DFT results

- Li2MnO12P4 [Pnma, no. 62]: r2SCAN+U and HSE06 strongest infrared line 924 cm-1, strongest infrared line's intensity 2273 km/mol, total infrared intensity 13267 km/mol, highest polar longitudinal frequency 1344 cm-1
- BaSe4Y2 [Cmcm, no. 63]: r2SCAN+rVV10 and r2SCAN strongest infrared line 152 cm-1, strongest infrared line's intensity 638 km/mol, total infrared intensity 2231 km/mol, highest polar longitudinal frequency 255 cm-1
- MgSe5Zn4 [P3m1, no. 156]: r2SCAN meta-GGA strongest infrared line 200 cm-1, strongest infrared line's intensity 652 km/mol, total infrared intensity 1970 km/mol, highest polar longitudinal frequency 341 cm-1
- Ba2MgMoO6 [Fm-3m]: r2SCAN meta-GGA strongest infrared line 285 cm-1, strongest infrared line's intensity 5612 km/mol, total infrared intensity 10635 km/mol, highest polar longitudinal frequency 703 cm-1
- F4Ti [P-1, no. 2]: r2SCAN+rVV10 and r2SCAN strongest infrared line 531 cm-1, strongest infrared line's intensity 391 km/mol, total infrared intensity 1830 km/mol, highest polar longitudinal frequency 850 cm-1
- Ca2O16Ti7 [R-3, no. 148]: r2SCAN meta-GGA strongest infrared line 315 cm-1, strongest infrared line's intensity 5263 km/mol, total infrared intensity 41803 km/mol, highest polar longitudinal frequency 779 cm-1
- inverse spinel CuGa2O4 [Imma]: r2SCAN and HSE06 strongest infrared line 404 cm-1, strongest infrared line's intensity 986 km/mol, total infrared intensity 4285 km/mol, highest polar longitudinal frequency 722 cm-1
- Al2K2O7Sb2 [P-3m1, no. 164]: r2SCAN meta-GGA strongest infrared line 741 cm-1, strongest infrared line's intensity 4119 km/mol, total infrared intensity 6973 km/mol, highest polar longitudinal frequency 1021 cm-1
- C2H4AgN5O5 [Cc]: r2SCAN+rVV10 and r2SCAN strongest infrared line 1708 cm-1, strongest infrared line's intensity 1895 km/mol, total infrared intensity 9917 km/mol, highest polar longitudinal frequency 3460 cm-1
- InScSe3Zn [Cmcm, no. 63]: r2SCAN+rVV10 and r2SCAN strongest infrared line 169 cm-1, strongest infrared line's intensity 730 km/mol, total infrared intensity 2242 km/mol, highest polar longitudinal frequency 285 cm-1
- Co3MnS4 [P-43m, no. 215]: r2SCAN+U and HSE06 strongest infrared line 284 cm-1, strongest infrared line's intensity 1213 km/mol, total infrared intensity 1496 km/mol, highest polar longitudinal frequency 360 cm-1